1. thortveitite-type In2Ge2O7 (space group C2/m): HSE06 hybrid DFT computed Eg 3.82 eV [measured: band gap = 4.43 eV]
2. ScAl3C3 (space group #194): r2SCAN+rVV10 magnetization M 0.00 Bohr magnetons per atom
3. Hg2Cd2ZnTe5 (space group I-4m2), (001) surface, ending in half a plane of Hg over Te and Cd, from the bulk band edges: HSE06 hybrid DFT VBM depth below vacuum 5.22 eV
4. Ce2RhIr (space group #11): r2SCAN meta-GGA computed Eg 0.00 eV
5. Cd5TeS4 (space group #156): r2SCAN+rVV10 E_above_hull 31 meV/atom, E_coh 2.85 eV per atom, crystal density 5.07 g/cm^3, formation energy with SOC -0.698 eV per atom
6. Ca5In2Ga2 (space group #64): r2SCAN meta-GGA small-sphere absorption in water over the 400–700 nm range 26 μm²/μm³, small-sphere absorption in water over the 700–1350 nm range 7.7 μm²/μm³
7. LaAuO2 (space group R-3m): r2SCAN meta-GGA crystal density 7.875 g/cm^3, ⟨dNN⟩ 2.112 Å, a-axis lattice constant 3.882 Å, c-axis lattice parameter 17.83 Å, average O-site bond length (first coordination sphere) 2.001 Å
8. RbO3 (space group #14): r2SCAN meta-GGA root-mean-square displacement of Rb along one axis at 298 K 0.159 Å, root-mean-square displacement of O along one axis at 298 K 0.189 Å